HSE06 hybrid DFT run on V3Co [Pm-3n, No. 223], -3% [001] uniaxial strain finished: density of states within about 0.2 eV of the Fermi level = 0.351 states/eV per atom, energy relative to the unstrained cell = 14.71 meV/atom, uniaxial stress, positive in tension = -13.27 GPa
r²SCAN+U+rVV10 run on Mn2WO7 [Cc, No. 9] finished: volume = 9.9 Å³/atom